According to r²SCAN, V4WMo4 (I4/mmm, No. 139) has a resistivity times mean free path along worst axis of 8.00 ×10⁻¹⁶ Ω m².

At the r2SCAN+rVV10 level, amorphous Al28.1Ge5.3Si4.6O62 (remark: a learned potential made the glass) shows a density of 3.393 g/cm³, a Young's modulus of 141.428 GPa, a mean coordination of the cations of 4.590, a mean bond length of 1.798 Å and a formation energy of -2.936 eV/atom.

According to r²SCAN, BaSr2F8 (Cm, No. 8) has a field gradient Vzz (Ba) of -9.51 ×10²¹ V/m², a field gradient's asymmetry (Ba) of 0.88, a quadrupole coupling size (Ba) of 54.3 MHz, a highest NQR line (Ba) of 30.5 MHz, a field gradient Vzz (Sr) of 4.81 ×10²¹ V/m² and a field gradient's asymmetry (Sr) of 0.38.

According to LDA, W3Si4(110) surface (I4/mmm, No. 139) has a work function of 4.70 eV.

According to r2SCAN+rVV10, CuInTe2 (copper indium telluride) (Pmn21, No. 31) has a wavelength (dip in reflectance) of 550 nm and a reflectance (dip in reflectance) of 28 %.

According to HSE, a potassium interstitial complexed with a magnesium substitutional on silicon (K_i–Mg_Si) in low quartz (silica) has a binding energy (positive if they attract) (Mg_Si(-1) + K_i(+1) → Mg_Si–K_i(0)) of 1.83 eV and a binding energy (positive if they attract) (Mg_Si(-2) + K_i(+1) → Mg_Si–K_i(-1)) of 2.61 eV.

According to r²SCAN, SrYNi2Ge4 (Amm2, No. 38) has an elastic constant (C44) of 50.4 GPa, an elastic constant (C55) of 63.9 GPa and an elastic constant (C66) of 45.9 GPa.

At the GGA-PBEsol level, Pt3Ag (P-6m2) shows an energy of formation of 0.02 eV/atom.

According to HSE, a F-43m AlP(110)/Fd-3m Si(110) stack, lattice match 2 (remark: this method missed its lab check) has a valence offset (film less substrate) of -1.06 eV and a conduction offset (film less substrate) of 0.07 eV. As measured, the interface of AlP with Si has a valence band offset of 1.35 eV (Si's edge is the higher).

At the r²SCAN level, Ti2MoRh (P4/mmm, No. 123) shows an electrons per atom (filled shells, Ti 3d) of 2.8, a band centre from the Fermi level (filled shells, Ti 3d) of -1.93 eV, an electrons per atom (filled shells, Mo 4d) of 5.5, a band centre from the Fermi level (filled shells, Mo 4d) of -1.85 eV, an electrons per atom (filled shells, Rh 4d) of 8.3 and a band centre from the Fermi level (filled shells, Rh 4d) of -3.17 eV.

According to r²SCAN, V3Ru3Pt2 (Pmmm) has a states at Fermi level with spin-orbit coupling of 0.61 per eV per atom and a cohesive energy with spin-orbit coupling of 5.70 eV/atom.

According to r²SCAN, crystalline NbWC2/a-Al2O3 (remark: a learned potential made the glass) has a work function of the parted electrode of 3.896 eV and a unrelaxed work of separation of 1.080 J/m².

At the r²SCAN level, Hf3Fe2Ru (P4/mmm, No. 123) (remark: metallic, and in good metals electrons carry most of the heat) shows a bulk over shear modulus of 1.88, a longitudinal sound speed of 4.78 km/s, a transverse sound speed of 2.67 km/s, a mean sound speed of 2.97 km/s, a Debye temperature of 351 K and a minimum lattice thermal conductivity of 0.89 W/(m K).

At the optB88-vdW level, Cr3Ni (Pm-3n, No. 223) shows a density of states within about 0.4 eV of the Fermi level of 1.418 states/eV per atom.

At the HSE12s level, SrMgAg2In2 (P-3m1) (+0.5% biaxial strain in the (0001) plane) shows a density of states within about 0.2 eV of the Fermi level of 0.389 states/eV per atom, an energy relative to the unstrained cell of 0.516 meV/atom and a mean in-plane stress, positive in tension of 0.616 GPa.

At the r²SCAN level, ZrTiCSe (P-3m1, No. 164) shows a colour CIELAB (L*) of 71, a colour CIELAB (a*) of 4, a colour CIELAB (b*) of 11 and a colour CIELAB (C*) of 11.

According to r²SCAN, Y3Si2O6Cl5 (C2/m) has an elastic constant (C44) of 17.6 GPa, an elastic constant (C55) of 39.8 GPa, an elastic constant (C66) of 16.9 GPa, an elastic constant (C15) of -1.1 GPa, an elastic constant (C25) of -2.0 GPa and an elastic constant (C35) of 0.8 GPa.

At the r²SCAN level, CaZn4 (I4/mmm) shows a states at the Fermi level per eV per atom of its element (Ca 3d) of 0.44 and a states at the Fermi level per eV per atom of its element (Zn 3d) of 0.006.

At the r²SCAN level, a Lu3Si5/Si(110) Schottky contact, with segregated Pd shows an interface energy of 0.20 J/m².

According to r2SCAN+rVV10, the I4/mcm W5Si3(100)/Pmc21 AlGaN2(010) [wurtzite (10-10)] interface has a shortest distance across of 1.91 Å and an interface dipole of 0.11 eV.

At the GGA-PBEsol level, ZrTiPt2Si4 (Amm2) (1 + 1 superlattice) shows an energy of formation of -0.80 eV/atom.

According to r2SCAN+rVV10 with HSE06 band edges, the C2/c Pd5B2(100)/4H SiC(11-20) contact (remark: this method failed a lab check: a barrier's change between two metals on one substrate) has an electron barrier of 1.93 eV and a hole barrier of 1.22 eV.

At the HSE level, SnAs (C2/m) shows a calculated band gap of 0.61 eV.

According to r²SCAN, EuCo2As2(101) surface (I4/mmm, No. 139) (As termination above Co) has a work function of 4.59 eV.

According to BEEF-vdW, HfMoS2Te2 (P-6m2) has a shear modulus (Hill average) of 14.94 GPa, a Young's modulus (Hill average) of 36.97 GPa, an elastic constant C11 of 117.6 GPa, an elastic constant C12 of 39.11 GPa, an elastic constant C13 of 1.63 GPa and an elastic constant C33 of 11.27 GPa.

According to r²SCAN, Sc7In3 (Immm) has a log moment slope with log volume of 0.15 and a hydrostatic bulk modulus of 68.4 GPa.

According to r2SCAN+rVV10 with HSE06 band edges, a carbon substitutional on antimony (CSb) in hexagonal antiperovskite Ba3SbN (P63/mmc, No. 194) has a transition level above valence band (+2/+1) of 0.11 eV, a transition level below conduction band (+2/+1) of 1.32 eV, a transition level above valence band (+1/0) of 0.47 eV, a transition level below conduction band (+1/0) of 0.96 eV, a transition level above valence band (0/-1) of 0.89 eV and a transition level below conduction band (0/-1) of 0.55 eV.

According to r²SCAN, La2Zn2O5(001) surface (Pnma, No. 62) (2 O termination above O) has a calculated gap at face of 2.00 eV.

At the r²SCAN level, Hf4Ni3P8 (P-4m2, No. 115) shows a bulk modulus of 162 GPa.

According to r2SCAN+rVV10, Cr5Te8 (P-3m1, No. 164) has a sizes of spin moments (with spin-orbit coupling, Te) of 0.21 μB and a net spin moment (with spin-orbit coupling) of 14.53 μB per formula unit.

At the r²SCAN level, Sc2ZrCu(001) surface (P4/mmm, No. 123) (Zr termination above Sc) shows a work function of 3.42 eV.

At the r²SCAN level, HfTaC (P3m1, No. 156) shows a resistivity times mean free path along worst axis of 11.0 ×10⁻¹⁶ Ω m² and a spin polarisation of current of -7 %.